Calculated properties

Crystal	Space group	lab value	Method	a-axis lattice constant [angstrom]	Unit-cell parameter c [angstrom]	Mass density [g/cm3]	Average distance from each atom to its closest neighbor [angstrom]
hcp Y	P63/mmc	a = 3.65 Å (hexagonal), density = 4.47 g/cm³	DFT-PBEsol	3.598	5.562	4.735	3.471